Computed values

Task: estimate the r2SCAN+rVV10 result for NaWS4 [P1].
Answer: energy above competing phases 44 meV/atom

Q: What does r2SCAN give for Ni3Ga3Ge2 [#160]?
A: The energy above competing phases is 28 meV/atom, the cohesive energy is 4.08 eV/atom and the states at Fermi level is 0.28 per eV per atom.

Task: estimate the r2SCAN+U result for KNiO2 [#12].
Answer: energy above competing phases 14 meV/atom

Task: estimate the r2SCAN result for NaBaHg6 [P-6m2] (remark: with spin-orbit coupling).
Answer: energy above competing phases 47 meV/atom

Task: estimate the r2SCAN result for PbAl4O7 [#15] (remark: with spin-orbit coupling).
Answer: energy above competing phases 41 meV/atom

Q: What does r2SCAN give for YZnGaO4 [#2]?
A: The energy above competing phases is 50 meV/atom and the cohesive energy is 5.41 eV/atom.

Task: estimate the HSE06+D3 result for PoTe2 [#164] (remark: with spin-orbit coupling).
Answer: energy above competing phases 69 meV/atom

Q: What does r2SCAN give for Mn5Fe3Si16 [#8]?
A: The energy above competing phases is 16 meV/atom and the cohesive energy is 4.61 eV/atom.